First-principles data

Q: What does r2SCAN+rVV10 give for monoclinic tantalum rhenium telluride (Ta₄ReTe₁₀) in Cm?
A: The volume of the unit cell (30 atoms) is 804.6 Å³.

Q: What does DFT-PBE give for LuNi3Ge2 in P6/mmm?
A: The volume of the unit cell (Z = 1) is 88.68 Å³.

Task: estimate the WC result for rhombohedral ScInAlGaO₆ in R3.
Answer: volume of the unit cell (hexagonal axes) 315.2 Å³ and number of formula units Z 3

Q: What does DFT (r2SCAN) give for tetragonal lithium nitridotungstate in P4₂/nmc?
A: The volume of the unit cell (22 atoms) is 216.9 Å³ and the volume per atom is 9.860 Å³.